Calculated properties

HSE06+D3 run on Be2CuGaTe4 (I-42m) finished: magnetic moment = 0.00 μB/formula unit
PBE+U run on CdCs4F12Mn3 (R-3m) (remark: another spin order may be lower) finished: magnetic moment = 5.0 μB/formula unit
PBE run on CaMnPb2 (I4/mmm) (remark: not the ground state) finished: magnetic moment = 3.75 μB/formula unit
r2SCAN run on K2TaSbO6 (Fm-3m) finished: magnetic moment = 0.00 μB/formula unit
r2SCANh run on Al2NZr3 (P4132) (remark: the magnetic order is undecided) finished: magnetic moment = 0.59 μB/formula unit
r2SCAN run on As12Ca3Ge6K5Li (P-62m) finished: magnetic moment = 0.00 μB/formula unit
r2SCAN+rVV10 run on CdMg3S4 (Cmmm) finished: magnetic moment = 0.00 μB/formula unit
r2SCAN run on Ba8HfSn7O24 (I4/mmm) finished: magnetic moment = 0.00 μB/formula unit
r2SCANh run on HgO16Zn15 (Cm) finished: magnetic moment = 0.00 μB/formula unit
PBEsol run on SrCaZrRuO6 (Pmmm) (remark: doubtful) finished: magnetic moment = 0.48 μB/formula unit
r2SCAN+D4 run on Bi2ZnTiO6 (bismuth zinc titanate) (Cm) finished: magnetic moment = 0.00 μB/formula unit
HSE06 run on GaGe2LaO7 (P21/c) finished: magnetic moment = 0.00 μB/formula unit
r2SCAN run on C36 TaZn2 (P63/mmc) finished: magnetic moment = 0.00 μB/formula unit
r2SCAN run on Cs3KO8Os2 (P-3m1) finished: magnetic moment = 0.00 μB/formula unit
r2SCAN run on N2ScTa (P63/mmc) finished: magnetic moment = 0.00 μB/formula unit
r2SCAN run on Li2Na2O4Rh (C2/m) finished: magnetic moment = 1.00 μB/formula unit
r2SCAN run on H2NiTa2 (I-4) (remark: the magnetic order is undecided) finished: magnetic moment = 0.53 μB/formula unit
PBEsol run on C4GeMo2Ti3 (P63/mmc) finished: magnetic moment = 0.00 μB/formula unit
r2SCAN+rVV10 run on PbSc3Te2 (Immm) finished: magnetic moment = 0.00 μB/formula unit
r2SCAN run on SrCaPd2Ge2 (P21) finished: magnetic moment = 0.00 μB/formula unit
SCAN run on Al5MoRh4 (P4/mmm) (remark: another spin order may be lower) finished: magnetic moment = 0.76 μB/formula unit
r2SCAN run on Ac3As3PbTh (Pm-3m) finished: magnetic moment = 0.00 μB/formula unit
r2SCAN+D4 run on BrHSi (Pmmn) finished: magnetic moment = 0.00 μB/formula unit
r2SCAN run on FeO4Pd (Cmmm) finished: magnetic moment = 0.00 μB/formula unit